Calculated properties

cubic NbN(100)/IrO$_2$(110) interface; r²SCAN+rVV10; work of separation 3.55 J/m²; shortest distance across 1.94 Å; contact potential -2.92 eV
R-3m SrNiF6(10-10) on P-31m CdAs2O6(10-10); r²SCAN+rVV10; work of separation 0.37 J/m²; shortest distance across 2.49 Å; interface dipole -0.35 eV
LiGa(110)/HfMo$_2$(110) interface; r²SCAN+rVV10; work of separation 3.14 J/m²; shortest distance across 2.63 Å; contact potential 0.00 eV
Si$_3$Ge(112) [diamond structure (110)]/Bi$_2$Sn$_2$O$_7$(110) interface; r²SCAN+rVV10; work of separation 1.50 J/m²; shortest distance across 1.64 Å
SnSe(010) [Cmcm]/K$_2$Te(111) interface; r²SCAN+rVV10; work of separation 0.32 J/m²; shortest distance across 3.35 Å; interface dipole 1.26 eV
LaLuO$_3$(100)/cubic CdS(110) interface; r²SCAN+rVV10; work of separation 1.17 J/m²; shortest distance across 2.18 Å; interface dipole -0.95 eV
SrRuO$_3$(010)/Cu$_2$WS$_4$(001) interface; r²SCAN+rVV10 (remark: this method failed a lab check: work of separation); work of separation 1.26 J/m²
RbSmSe$_2$(10$\bar{1}$1)/ZnO(10$\bar{1}$0) interface; r²SCAN+rVV10; work of separation 0.642 J/m²; shortest distance across 2.41 Å; interface dipole -1.40 eV